Computed values

GaScSn (space group Cmcm) | r2SCAN meta-GGA | optical absorption per unit volume of a small spherical particle in water between 400 and 700 nm 15 μm²/μm³ | optical absorption per unit volume of a small spherical particle in water between 700 and 1350 nm 4.3 μm²/μm³
InPd7Te2 (space group I4/mmm) | r2SCAN meta-GGA | optical absorption per unit volume of a small spherical particle in water between 400 and 700 nm 21 μm²/μm³ | optical absorption per unit volume of a small spherical particle in water between 700 and 1350 nm 4.1 μm²/μm³